calcium aluminum carbide (CaAl2C2) (#194) by DFT (r2SCAN) → unit cell volume 130.0 Å³, number of atoms in the cell 10
tantalum chromium germanide (TaCrGe) (#129) by DFT (r2SCAN) → unit cell volume 91.74 Å³, number of formula units Z 2
AlB2-type ScB2 (P6/mmm) by DFT (r2SCAN) → unit cell volume (Z = 1) 30.15 Å³
Sm-Co-Sn compound SmCo4Sn6 (#121) by r2SCAN+rVV10 → unit cell volume 411.6 Å³, number of formula units Z 2
cesium rubidium mercury telluride (CsRbHgTe) (#129) by DFT (r2SCAN) → unit cell volume 342.0 Å³, number of atoms in the cell 8, volume per atom 42.75 Å³
Al-W compound AlW8 (#139) by DFT (PBEsol) → unit cell volume (18 atoms) 280.2 Å³
sodium palladium arsenide (Na2PdAs2) (#63) by r2SCAN+rVV10 → unit cell volume (Z = 4) 445.8 Å³, volume per atom 22.29 Å³
lithium lanthanum antimonide (Li3LaSb2) (#164) by hybrid DFT (HSE06) → unit cell volume 137.6 Å³, number of formula units Z 1
Ba-Ca-Pt-Ga compound Ba2CaPt4Ga3 (#115) by DFT (r2SCAN) → unit cell volume 223.4 Å³, number of formula units Z 1
Li6Pb5Al (P3m1) by DFT (PBE) → unit cell volume (Z = 1) 269.6 Å³
iron indium silicide (Fe6InSi) (#166) by DFT (r2SCAN) → unit cell volume (hexagonal axes, 24 atoms) 303.5 Å³
LuHOSe (#11) by hybrid DFT (HSE06) → unit cell volume 128.6 Å³, number of formula units Z 2
Ce6CO5 (#12) by DFT (r2SCAN) → unit cell volume 389.0 Å³, number of atoms in the cell 24
silver phosphide (Ag7P) (#225) by GFN1-xTB (tight binding) → unit cell volume 581.5 Å³, number of formula units Z 4, volume per atom 18.17 Å³
ordered Ba0.5Sr0.5Bi5 (#12) by hybrid DFT (HSE06) → unit cell volume 817.0 Å³, number of atoms in the cell 24
cubic perovskite BTO by r2SCAN+rVV10 → unit cell volume (Z = 1) 63.15 Å³